According to DFT-r2SCAN, cubic EuPt4In in F-43m has a bare conduction-electron plasma energy E_p of 3.51 eV, a lowest plasmon frequency of 12.57 eV, a solar-weighted absorptance of an optically thick sample of 41 %, a VLT (10 nm film) of 17 % and an average interband ε₂ between 800 and 2500 nm of 42.

According to DFT-r2SCAN, tetragonal ScMgZr2 in P4/mmm has a bare conduction-electron plasma energy E_p of 2.95 eV, a smallest eigenvalue of the unscreened plasma frequency tensor of 1.81 eV, a lowest plasmon frequency of 14.59 eV, a negative of the ratio of the real to the imaginary part of the permittivity at 633 nm of 0.08, a solar-weighted absorptance of an optically thick sample of 40 % and a VLT (10 nm film) of 21 %.

According to DFT-r2SCAN, tetragonal RhZn2In in I-4m2 has a bare conduction-electron plasma energy E_p of 5.23 eV, a smallest eigenvalue of the unscreened plasma frequency tensor of 4.42 eV, a lowest plasmon frequency of 14.06 eV, a solar-weighted absorptance of an optically thick sample of 47 %, a VLT (10 nm film) of 25 % and a width of the photon-energy range with hyperbolic dispersion of 0.00 eV.

At the DFT-r2SCAN level, tetragonal Y2Ir3PtSi4 in P-4m2 shows a bare conduction-electron plasma energy E_p of 4.06 eV, a smallest eigenvalue of the unscreened plasma frequency tensor of 2.40 eV, a lowest plasmon frequency of 19.36 eV, a negative of the ratio of the real to the imaginary part of the permittivity at 633 nm of 0.23, a solar-weighted absorptance of an optically thick sample of 43 % and a VLT (10 nm film) of 33 %.

At the DFT-r2SCAN level, Ca3Au in Cmcm shows a bare conduction-electron plasma energy E_p of 3.66 eV, a smallest eigenvalue of the unscreened plasma frequency tensor of 3.25 eV, a lowest plasmon frequency of 3.91 eV, an optical transparency window width ΔE above the plasmon of 0.00 eV, a negative of the ratio of the real to the imaginary part of the permittivity at 633 nm of 1.1 and a solar-weighted absorptance of an optically thick sample of 28 %.

According to DFT-r2SCAN, orthorhombic YPt2Sn in Cmcm has a bare conduction-electron plasma energy E_p of 3.87 eV, a smallest eigenvalue of the unscreened plasma frequency tensor of 3.00 eV, a lowest plasmon frequency of 13.07 eV, a negative of the ratio of the real to the imaginary part of the permittivity at 633 nm of 0.05, a solar-weighted absorptance of an optically thick sample of 45 % and a VLT (10 nm film) of 29 %.

According to DFT-r2SCAN, orthorhombic Hf6Zn5Al in Immm has a bare conduction-electron plasma energy E_p of 3.09 eV, a lowest plasmon frequency of 16.11 eV, a solar-weighted absorptance of an optically thick sample of 44 %, a VLT (10 nm film) of 17 %, a width of the photon-energy range with hyperbolic dispersion of 0.00 eV and an average interband ε₂ between 800 and 2500 nm of 26.

At the DFT-r2SCAN level, Pd2RhSn in P4/mmm shows a bare conduction-electron plasma energy E_p of 4.44 eV, a smallest eigenvalue of the unscreened plasma frequency tensor of 3.84 eV, a lowest plasmon frequency of 18.56 eV, a negative of the ratio of the real to the imaginary part of the permittivity at 633 nm of 0.12, a solar-weighted absorptance of an optically thick sample of 38 % and a VLT (10 nm film) of 18 %.

According to DFT-r2SCAN, tetragonal CaMgGa3 in I-4m2 has a bare conduction-electron plasma energy E_p of 4.73 eV, a smallest eigenvalue of the unscreened plasma frequency tensor of 3.63 eV, a lowest plasmon frequency of 13.14 eV, a solar-weighted absorptance of an optically thick sample of 42 %, a VLT (10 nm film) of 16 % and a width of the photon-energy range with hyperbolic dispersion of 0.30 eV.

At the DFT-r2SCAN level, rhombohedral Mg2Pt3Sn2 in R3m shows a bare conduction-electron plasma energy E_p of 5.30 eV, a smallest eigenvalue of the unscreened plasma frequency tensor of 4.74 eV, a lowest plasmon frequency of 15.42 eV, a negative of the ratio of the real to the imaginary part of the permittivity at 633 nm of 0.55, a solar-weighted absorptance of an optically thick sample of 37 % and a VLT (10 nm film) of 38 %.

At the DFT-r2SCAN level, orthorhombic CaAuCd in Pnma shows a bare conduction-electron plasma energy E_p of 4.50 eV, a smallest eigenvalue of the unscreened plasma frequency tensor of 4.18 eV, a lowest plasmon frequency of 8.11 eV, a negative of the ratio of the real to the imaginary part of the permittivity at 633 nm of 0.32, a solar-weighted absorptance of an optically thick sample of 33 % and a VLT (10 nm film) of 27 %.

At the r2SCAN+rVV10 level, orthorhombic Rb2HgBr in Cmcm shows a bare conduction-electron plasma energy E_p of 2.62 eV, a smallest eigenvalue of the unscreened plasma frequency tensor of 0.56 eV, a lowest plasmon frequency of 2.16 eV, an optical transparency window width ΔE above the plasmon of 0.90 eV, a solar-weighted absorptance of an optically thick sample of 66 % and a VLT (10 nm film) of 77 %.

According to DFT-r2SCAN, tetragonal Sr2PdAu3As4 in P-4m2 has a bare conduction-electron plasma energy E_p of 3.85 eV, a smallest eigenvalue of the unscreened plasma frequency tensor of 2.60 eV, a lowest plasmon frequency of 12.81 eV, a negative of the ratio of the real to the imaginary part of the permittivity at 633 nm of 0.14, a solar-weighted absorptance of an optically thick sample of 46 % and a VLT (10 nm film) of 44 %.

According to DFT-r2SCAN, tetragonal LaYAg in I4mm has a bare conduction-electron plasma energy E_p of 3.61 eV, a smallest eigenvalue of the unscreened plasma frequency tensor of 2.41 eV, a lowest plasmon frequency of 10.87 eV, a negative of the ratio of the real to the imaginary part of the permittivity at 633 nm of 0.35, a solar-weighted absorptance of an optically thick sample of 41 % and a VLT (10 nm film) of 28 %.

According to DFT-r2SCAN, Zr in Fm-3m has a bare conduction-electron plasma energy E_p of 6.53 eV, a lowest plasmon frequency of 7.97 eV, a negative of the ratio of the real to the imaginary part of the permittivity at 633 nm of 0.31, a solar-weighted absorptance of an optically thick sample of 36 %, a VLT (10 nm film) of 25 % and an average interband ε₂ between 800 and 2500 nm of 29.

According to DFT-r2SCAN, cubic Ba4CaSb3O12 in Im-3m has a bare conduction-electron plasma energy E_p of 2.09 eV, a lowest plasmon frequency of 1.01 eV, an onset of interband transitions of 4.09 eV, an optical transparency window width ΔE above the plasmon of 3.07 eV, a solar-weighted absorptance of an optically thick sample of 83 % and a VLT (10 nm film) of 97 %.

At the DFT-r2SCAN level, orthorhombic YMg6Ag6 in Immm shows a bare conduction-electron plasma energy E_p of 4.75 eV, a smallest eigenvalue of the unscreened plasma frequency tensor of 4.56 eV, a lowest plasmon frequency of 8.85 eV, a negative of the ratio of the real to the imaginary part of the permittivity at 633 nm of 2.0, a solar-weighted absorptance of an optically thick sample of 21 % and a VLT (10 nm film) of 42 %.

At the DFT-r2SCAN level, trigonal YRhPt2Si2 in P-3m1 shows a bare conduction-electron plasma energy E_p of 5.19 eV, a smallest eigenvalue of the unscreened plasma frequency tensor of 2.18 eV, a lowest plasmon frequency of 18.11 eV, a negative of the ratio of the real to the imaginary part of the permittivity at 633 nm of 0.37, a solar-weighted absorptance of an optically thick sample of 42 % and a VLT (10 nm film) of 35 %.

At the DFT-r2SCAN level, Sc2CrC3 in Pbam shows a bare conduction-electron plasma energy E_p of 2.71 eV, a smallest eigenvalue of the unscreened plasma frequency tensor of 1.78 eV, a lowest plasmon frequency of 14.94 eV, a solar-weighted absorptance of an optically thick sample of 52 %, a VLT (10 nm film) of 39 % and a width of the photon-energy range with hyperbolic dispersion of 0.00 eV.

At the DFT-r2SCAN level, Y2HfPt4Ga3 in P-4m2 shows a bare conduction-electron plasma energy E_p of 3.16 eV, a smallest eigenvalue of the unscreened plasma frequency tensor of 2.15 eV, a lowest plasmon frequency of 14.54 eV, a negative of the ratio of the real to the imaginary part of the permittivity at 633 nm of 0.04, a solar-weighted absorptance of an optically thick sample of 45 % and a VLT (10 nm film) of 30 %.

According to DFT-r2SCAN, cubic Mn2CrGe in F-43m has a bare conduction-electron plasma energy E_p of 3.80 eV, a lowest plasmon frequency of 16.22 eV, a solar-weighted absorptance of an optically thick sample of 51 %, a VLT (10 nm film) of 33 % and an average interband ε₂ between 800 and 2500 nm of 22.

According to DFT-r2SCAN, orthorhombic Ta3PdN in Cmcm has a bare conduction-electron plasma energy E_p of 3.02 eV, a smallest eigenvalue of the unscreened plasma frequency tensor of 2.43 eV, a lowest plasmon frequency of 20.04 eV, a solar-weighted absorptance of an optically thick sample of 42 %, a VLT (10 nm film) of 18 % and a width of the photon-energy range with hyperbolic dispersion of 0.00 eV.

According to DFT-r2SCAN, hexagonal MgNi6Si6 in P6/mmm has a bare conduction-electron plasma energy E_p of 4.11 eV, a smallest eigenvalue of the unscreened plasma frequency tensor of 3.14 eV, a lowest plasmon frequency of 20.43 eV, a negative of the ratio of the real to the imaginary part of the permittivity at 633 nm of 0.02, a solar-weighted absorptance of an optically thick sample of 46 % and a VLT (10 nm film) of 30 %.

According to DFT-r2SCAN, orthorhombic VW2Mo in Immm has a bare conduction-electron plasma energy E_p of 6.88 eV, a smallest eigenvalue of the unscreened plasma frequency tensor of 6.69 eV, a lowest plasmon frequency of 10.94 eV, a negative of the ratio of the real to the imaginary part of the permittivity at 633 nm of 0.02, a solar-weighted absorptance of an optically thick sample of 36 % and a VLT (10 nm film) of 17 %.

At the DFT-r2SCAN level, hexagonal Zr5Pb3Sb in P63/mcm shows a bare conduction-electron plasma energy E_p of 2.69 eV, a smallest eigenvalue of the unscreened plasma frequency tensor of 2.05 eV, a lowest plasmon frequency of 15.84 eV, a solar-weighted absorptance of an optically thick sample of 48 %, a VLT (10 nm film) of 29 % and a width of the photon-energy range with hyperbolic dispersion of 0.00 eV.

At the DFT-r2SCAN level, hexagonal CaMgAg in P-62m shows a bare conduction-electron plasma energy E_p of 4.78 eV, a smallest eigenvalue of the unscreened plasma frequency tensor of 4.62 eV, a lowest plasmon frequency of 9.03 eV, a negative of the ratio of the real to the imaginary part of the permittivity at 633 nm of 2.4, a solar-weighted absorptance of an optically thick sample of 19 % and a VLT (10 nm film) of 47 %.

According to DFT-r2SCAN, orthorhombic Ru2Rh3Pt3 in Immm has a bare conduction-electron plasma energy E_p of 6.86 eV, a smallest eigenvalue of the unscreened plasma frequency tensor of 6.04 eV, a negative of the ratio of the real to the imaginary part of the permittivity at 633 nm of 0.98, a solar-weighted absorptance of an optically thick sample of 18 %, a VLT (10 nm film) of 11 % and a width of the photon-energy range with hyperbolic dispersion of 0.00 eV.

According to DFT-r2SCAN, Y3PdO in Cmcm has a bare conduction-electron plasma energy E_p of 2.58 eV, a smallest eigenvalue of the unscreened plasma frequency tensor of 1.54 eV, a lowest plasmon frequency of 12.05 eV, a negative of the ratio of the real to the imaginary part of the permittivity at 633 nm of 0.29, a solar-weighted absorptance of an optically thick sample of 47 % and a VLT (10 nm film) of 39 %.

According to DFT-r2SCAN, monoclinic CaNi9Si3 in C2/m has a bare conduction-electron plasma energy E_p of 3.12 eV, a smallest eigenvalue of the unscreened plasma frequency tensor of 2.76 eV, a lowest plasmon frequency of 17.51 eV, a negative of the ratio of the real to the imaginary part of the permittivity at 633 nm of 0.39, a solar-weighted absorptance of an optically thick sample of 36 % and a VLT (10 nm film) of 25 %.

According to DFT-r2SCAN, tetragonal AgAu7Zn2 in I4/mmm has a bare conduction-electron plasma energy E_p of 7.27 eV, a smallest eigenvalue of the unscreened plasma frequency tensor of 6.91 eV, a negative of the ratio of the real to the imaginary part of the permittivity at 633 nm of 2.4, a solar-weighted absorptance of an optically thick sample of 19 %, a VLT (10 nm film) of 41 % and a width of the photon-energy range with hyperbolic dispersion of 0.00 eV.

At the DFT-r2SCAN level, trigonal SrCaPd2As2 in P-3m1 shows a bare conduction-electron plasma energy E_p of 4.79 eV, a smallest eigenvalue of the unscreened plasma frequency tensor of 1.19 eV, a lowest plasmon frequency of 3.42 eV, an optical transparency window width ΔE above the plasmon of 0.00 eV, a solar-weighted absorptance of an optically thick sample of 49 % and a VLT (10 nm film) of 44 %.

According to r2SCAN+rVV10, cubic thulium monoantimonide in Fm-3m has a bare conduction-electron plasma energy E_p of 2.43 eV, a lowest plasmon frequency of 15.67 eV, a solar-weighted absorptance of an optically thick sample of 60 %, a VLT (10 nm film) of 35 % and an average interband ε₂ between 800 and 2500 nm of 7.8.